{"compound": "tetragonal V₂O(PO₄)", "method": "r2SCAN+U", "bulk elastic modulus [GPa]": 175}
{"compound": "Ce₃Pd₃Bi₄", "space_group": "I4̄3d", "method": "RPBE", "remark": "in its own antiferromagnetic order", "net spin moment [μB per atom]": 0.00}
{"compound": "Zr₃Pd₃Zn₂Al", "space_group": "Amm2", "system": "neutral palladium self-interstitial (Pdᵢ), supercell of 27 atoms", "method": "r2SCAN+SOC", "D(E) averaged from about 0.4 eV below to about 0.4 eV above E_F [states/eV per atom]": 0.569}
{"compound": "Rb₂UOS₃", "space_group": "Immm", "method": "r2SCAN+rVV10", "electric field gradient (EFG) V_zz at oxygen nuclei [×10²¹ V/m²]": -2.03, "asymmetry parameter of the electric field gradient at O": 0.93, "magnitude of e²qQ/h at the O site [MHz]": 1.25, "O NQR frequency ν_NQR (highest line) [MHz]": 0.336}
{"compound": "Rb₂HfCl₂I₄", "space_group": "C2/m", "system": "uniaxial strain ∥ [100]: +1%", "method": "r²SCAN", "calculated E_gap [eV]": 2.69}
{"compound": "Rb₄Pd₂PoSe₂S", "space_group": "Pmm2", "method": "vdW-DF3-opt2", "energy above the lowest-energy combination of other phases [meV/atom]": 29}
{"compound": "AcAg₄Cd₂", "space_group": "I4/mmm", "method": "r²SCAN", "N(E_F) [per eV per atom]": 0.47}
{"compound": "Lu₃Fe₂Si₃", "space_group": "Cmcm", "method": "r²SCAN", "bulk elastic modulus [GPa]": 103}
{"compound": "B₃PAsSb", "space_group": "P3m1", "system": "at 4 GPa", "method": "HSE06", "calculated direct band gap [eV]": 2.452}
{"compound": "HfPdCuAl", "space_group": "P6̄m2", "method": "r²SCAN", "cell volume per atom [Å³/atom]": 16.0}
{"compound": "Zr₂VCr", "space_group": "R3̄m", "method": "MACE-MPA-0 (machine-learned potential)", "ΔE_f [eV/atom]": 0.21}
{"compound": "AgAlGeTe₄", "space_group": "I4̄", "method": "HSE06", "calculated lowest direct bandgap [eV]": 1.75, "bandgap calculated with spin–orbit coupling (SOC) [eV]": 0.85, "calculated direct band gap with SOC [eV]": 1.46}
{"compound": "C₂₁H₁₄F₂O₂", "space_group": "P1̄", "method": "r2SCAN+rVV10", "mean net atomic charge of C from Bader analysis [e]": 0.13, "mean net atomic charge of H from Bader analysis [e]": 0.08, "mean net atomic charge of O from Bader analysis [e]": -1.20, "mean net atomic charge of F from Bader analysis [e]": -0.69}
{"compound": "CuAl₅S₈", "space_group": "P3̄m1", "system": "spin polarisation off", "method": "r2SCAN+rVV10", "ΔE_f [eV/atom]": -1.19}
{"compound": "Hf₄FeAl", "space_group": "P4/mcc", "method": "r²SCAN", "small-sphere absorption in water over the 400–700 nm range [μm²/μm³]": 17, "small-sphere absorption in water over the 700–1350 nm range [μm²/μm³]": 5.9}
{"compound": "Rb₃YSc₂Te₆", "space_group": "C2/m", "method": "r2SCAN+rVV10", "energy separation between the two highest valence bands [eV]": 0.00}
{"compound": "AuAl", "space_group": "P2₁/m", "system": "neutral gold monovacancy (VAu), lattice site 2e, (x, y, z) = (0.19, 0.25, 0.51), at the Au-rich chemical potential", "method": "r²SCAN", "formation energy before geometry optimization [eV]": 1.75}
{"compound": "Ag₃Al₅", "space_group": "Cm", "method": "r²SCAN", "bulk elastic modulus [GPa]": 101}
{"compound": "AuCu2Zn", "space_group": "I4/mmm", "system": "Pd substituting for Au, 1 in 8", "method": "r²SCAN", "cell length a [Å]": 3.786, "c [Å]": 7.515, "mean dopant–neighbour distance over the 12 closest atoms [Å]": 2.642, "ΔV_atom/V_atom [%]": -0.651}
{"compound": "CaNi2Al8", "space_group": "Pbam", "system": "(110) surface, ending in 2 Al (out of 3 Al) over Al and, on the other side, ending in Al over Al (out of 3 Al) and Al", "method": "r²SCAN", "avg. surface energy γ_s [J m⁻²]": 1.20, "mean surface stress (f_xx + f_yy)/2 (tension positive) [N/m]": 1.7}
{"compound": "TiAu₂Zn", "space_group": "Fm3̄m", "method": "r²SCAN", "modulus of rigidity [GPa]": 27.9, "Young modulus [GPa]": 79.0, "Poisson's coefficient ν": 0.41, "volumetric mass density [g/cm³]": 13, "K [GPa]": 152, "elastic anisotropy index Aᵁ": 13}
{"compound": "Mn2Rh3Si", "space_group": "Cmmm", "method": "r²SCAN", "maximum ρλ over the transport axes [×10⁻¹⁶ Ω m²]": 30.5, "spin polarization of the current [%]": 23}
{"compound": "rock salt strontium selenide", "space_group": "Fm3̄m", "experimental value": "formation enthalpy -95 kcal/mol, or -2.06 eV/atom (NaCl type, 298 K)", "method": "r²SCAN", "ΔE_f [eV/atom]": -2.38}
{"compound": "BaRh₁₂Si₆", "space_group": "R3̄m", "method": "r²SCAN", "mean net atomic charge of Ba from Bader analysis [e]": 1.37, "mean net atomic charge of Rh from Bader analysis [e]": -0.65, "mean net atomic charge of Si from Bader analysis [e]": 1.07}